Computed values

TaScN2(10-10) slab in P63/mmc, hexagonal, terminated by Ta (out of TaN2), with 2 N (out of TaN2) and 2 Sc beneath by r²SCAN => tensile surface stress averaged over directions 3.4 N/m
HgP2(110) slab in Pna21, orthorhombic, Hg-terminated, with HgP2 beneath by r²SCAN => tensile surface stress averaged over directions 0.0 N/m
In5CoDy(100) slab in P4/mmm, tetragonal, terminated by half a plane of In, with DyCoIn2 beneath by r²SCAN => tensile surface stress averaged over directions 1.9 N/m
hexagonal close-packed ruthenium(0001) slab, Ru-terminated, with Ru beneath by r²SCAN => tensile surface stress averaged over directions 3.7 N/m
fibrous red phosphorus (P), (-221)-oriented surface, terminated by P (out of 6 P), with 3 P (out of 7 P), 4 P, 4 P (out of 7 P), 5 P (out of 6 P) and 8 P beneath by r2SCAN+rVV10 => tensile surface stress averaged over directions 0.0 N/m
WTi(100) slab in P21/m, monoclinic, Ti-terminated, with W, Ti and W beneath by r²SCAN => tensile surface stress averaged over directions 2.7 N/m
In2SiS3(010) slab in P-1, triclinic, In-terminated, with InS2 beneath by r2SCAN+rVV10 => tensile surface stress averaged over directions -0.1 N/m
Cu2FeSnSe4 in I-42m, (101) surface, ending in half a plane of Sn over Se by r²SCAN => tensile surface stress averaged over directions 0.5 N/m
Zn2LaBaGe2(10-10) slab in P-3m1, trigonal, ZnGe-terminated, with BaLa beneath by r²SCAN => tensile surface stress averaged over directions 1.2 N/m
Ni2Si3(0001) slab in P63/mmc, hexagonal, Si-terminated, with Ni beneath by r²SCAN => tensile surface stress averaged over directions -0.2 N/m
Ga2Au3Ag2(101) slab in C2/m, monoclinic, Ga-terminated, with AgAu beneath by r²SCAN => tensile surface stress averaged over directions 2.4 N/m
erniggliite (SnTl2As2S6), (0001)-oriented surface, Tl-terminated, with 3 S beneath by r2SCAN+rVV10 => tensile surface stress averaged over directions 0.2 N/m